Calculated properties

When CNNbV [P3m1, No. 156] is calculated with PET-MAD-S 1.6 (machine-learned potential), the elastic tensor component C44 is 139.7 GPa, the VRH Poisson's ratio is 0.235, the longitudinal wave speed c_L in a polycrystal is 8.329 km s⁻¹, the transverse elastic wave velocity in the polycrystal is 4.903 km s⁻¹ and the Debye temperature derived from elastic moduli is 754.4 K.
We ran DFT (LDA) on AuBi2Pt2Te2 [R3m, No. 160] and found that its ΔH_f is -0.2 eV/atom.
We ran DFT-HSE06 on PbPd(CO3)2 [P-1] and found that its computed energy gap is 3.6 eV.
When GaN4ScY2 [R3m, No. 160] is calculated with DFT-PBEsol, the static k value is 59.